DFT results

DFT-PBEsol gives Co$_{4}$Pd$_{3}$Ni$_{3}$ [P3m1] (uniaxially strained by +1% along [11$\bar{2}$0]) an average transverse strain of -0.303 %. DFT-r2SCAN predicts that Sn$_{3}$CGe$_{2}$ [P$\bar{4}$m2] (uniaxially strained by +1.5% along [001]) has an average transverse strain of -0.449 %. DFT-r2SCAN predicts that Cu$_{2}$ZrP$_{2}$ [P$\bar{3}$m1] (uniaxially strained by +4.5% along [0001]) has an average transverse strain of -1.048 %. DFT-r2SCAN predicts that PdNiGe [P4/nmm] (uniaxially strained by -1% along [001]) has an average transverse strain of 0.363 %. DFT-HSE06 gives 6H-zinc sulfide (uniaxially strained by +3% along [11$\bar{2}$0]) an average transverse strain of -0.866 %. r2SCAN+D3(BJ) predicts that Mg$_{3}$AlGaSe$_{6}$ [R3m] (uniaxially strained by +3% along [1$\bar{1}$00]) has an average transverse strain of -0.968 %. DFT-r2SCAN gives CaAs [P$\bar{6}$2m] (uniaxially strained by -1% along [0001]) an average transverse strain of 0.174 %. DFT-PBEsol gives Tl3AsSe3 [R3m] (+1.5% uniaxial strain along [1-100]) an average transverse strain of -0.720 %. DFT-PBEsol predicts that Fe$_{3}$Sn$_{2}$ [R$\bar{3}$m] (uniaxially strained by +2% along [0001]) has an average transverse strain of -0.324 %.